Simulation summary

formula; space group; system; theory; remark; result
thallium zinc chloride TlZnCl₃; C2/m; (001) slab, thickness t = 9.7 Å; vdW-DF3-opt1; -; surface electron affinity χ 3.14 eV
intermetallic Y₄Cu₃In; Pmm2; -; DFT-r2SCAN; -; "yttrium 4d occupation number per atom 2.1; yttrium 4d band centre (filled states only, Fermi level at zero) -1.70 eV; copper 3d occupation number per atom 9.7; copper 3d band centre (filled states only, Fermi level at zero) -3.21 eV; indium 5s occupation number per atom 1.2; indium 5s band centre (filled states only, Fermi level at zero) -5.80 eV"
intermetallic Ca₁₀MgCd; I4/mmm; -; DFT-r2SCAN; -; lowest zone-center optical phonon frequency (negative if imaginary) 51.11 1/cm
intermetallic Y₁₃In₂; P-1; -; DFT-r2SCAN; -; maximum spin moment within an atomic sphere 0.23 μB
C₇H₇ClO₄; P-1; (010) biaxial strain, ε_∥ = +4.5%, ε_⊥ = 0; r²SCAN+D3(BJ); -; theoretical E_g (direct) 3.122 eV
C₁₄H₁₄BrNO₂; Cc; -; r²SCAN + spin-orbit coupling; -; "energy separation of the spin-split valence bands 0.00 meV; SOC-induced conduction-band spin splitting 0.00 meV"
intermetallic V₂Ru₅Ir; Amm2; neutral Va_{Ir}, 32 atoms per supercell; r²SCAN+SOC; -; density of electronic states g(E) within roughly 0.4 eV on either side of the Fermi level 1.050 states/eV per atom
intermetallic MoAl; Cmmm; at the lattice parameters of NbAl; DFT-PBEsol; -; "density of electronic states g(E) within roughly 0.2 eV on either side of the Fermi level 0.823 states/eV per atom; average electron speed at the Fermi level 5.631 10⁵ m/s"
manganese tin oxide MnSn₂O₆; P4₂/mnm; -; r²SCAN+U; -; magnetic moment 0.33 μ_B/atom
intermetallic Ba₁₂Ag₆Sn; Im-3; -; DFT-r2SCAN; metallic, and in good metals electrons carry most of the heat; "ratio of bulk modulus to shear modulus 1.87; longitudinal sound velocity 2.34 km/s; transverse sound velocity 1.31 km/s; average speed of sound 1.46 km/s; Debye characteristic temperature 125 K; minimal lattice thermal conductivity (k_min) 0.23 W/(m K)"
SrCu3Si; Imma; -; DFT-r2SCAN; -; "unscreened free-electron (Drude) plasma energy 3.86 eV; lowest of the three principal unscreened plasma energies 3.48 eV; lowest plasmon excitation energy 12.20 eV; localised surface plasmon Q factor (−ε_1/ε_2) for 633 nm light 0.40; solar-weighted absorptance of an optically thick sample 41 %; daylight transmittance of a 10 nm film 30 %"
KNa₂PSe₄; P-42₁c; -; r²SCAN+rVV10 shifted to the HSE06 gap; -; "theoretical energy difference ΔE (absorption onset minus band gap) 0.92 eV; E_onset (direct absorption, α = 10/μm) 4.05 eV; direct absorption coefficient at 589 nm 0.00 per μm; photovoltaic efficiency limit of a 0.5 μm film from direct optical transitions 3.5 %"
La₂Te₂S; Cmc2₁; evaluated at temperature T = 300 K; r²SCAN+rVV10; -; "intragrain lattice thermal conductivity along a for a grain size of 100 nm 1.7 W/(m K); phonon thermal conductivity in the b direction inside one 100 nm grain 0.92 W/(m K); κ_L ∥ c (within one 100 nm grain) 1.3 W/(m K)"
yttrium molybdenum boride YMoB₃; P2₁/m; -; DFT-r2SCAN; -; formation enthalpy -0.65 eV atom⁻¹
intermetallic Mg₄In; I4/m; -; DFT-r2SCAN; -; "crystallographic density D_x 3.14 g/cm^3; ΔE vs. competing phases 18 meV per atom; cohesive energy (E_coh) 1.92 eV atom⁻¹; N(E_F) 0.38 per eV per atom"
Sr₂Mn₂CuAs₂O₂; I-4m2; -; DFT-r2SCAN; -; "arsenic 4p occupation number per atom 4.5; arsenic 4p band centre (filled states only, Fermi level at zero) -2.98 eV; oxygen 2p occupation number per atom 5.3; oxygen 2p band centre (filled states only, Fermi level at zero) -4.35 eV"
Ca₂ScSbO₆; P2₁/c; Vac_{O}, Wyckoff position 4e at (0.36, 0.21, 0.05); r²SCAN with HSE06 band edges; further charges may be stable; "trap level E_t − E_v (+1/+2) 2.80 eV; trap depth E_c − E_t (+1/+2) 2.99 eV; trap level E_t − E_v (0/+1) 2.85 eV; trap depth E_c − E_t (0/+1) 2.93 eV"
indium bismuth sulfide InBiS₂; -; (100) surface slab, ~12 Å thick, indexed on the ordered crystal's axes, outermost S replaced by O; HISS+SOC; -; E_vac − E_F 4.19 eV
copper rhodium telluride CuRhTe₄; P2₁/c; -; r²SCAN0; -; theoretical band-gap energy 0.00 eV
intermetallic Mn₂Ir; Pnma; -; DFT-r2SCAN; -; resistivity–mean free path product along the worst axis 26.7 ×10⁻¹⁶ Ω m²
Pnma BaBr2(001) on Immm Rb2PtS2(011), fit 2; -; -; r²SCAN+rVV10; -; "ideal work of separation 0.355 J m-2; shortest interfacial contact distance 3.19 Å; interfacial dipole shift 1.76 eV"
ScFe4B; P6/mmm; -; DFT-r2SCAN; -; "V_zz(B) -0.79 ×10²¹ V/m²; asymmetry parameter of the electric field gradient at B 0.00; absolute value of the nuclear quadrupole coupling constant of boron 0.779 MHz; highest B NQR frequency 0.389 MHz"
Hf2Al3Si2; C2/m; -; DFT-r2SCAN; -; resistivity–mean free path product along the worst axis 17.3 ×10⁻¹⁶ Ω m²
alpha-Ga4GeO8; C2/m; Cd substituting for Ga (6-fold site), 1 in 8; DFT-r2SCAN; -; "a-axis lattice constant 12.53 Å; b 3.035 Å; lattice parameter c 9.545 Å; avg. dopant–NN distance (6 neighbors) 2.184 Å; relative variation of the volume per atom 4.509 %"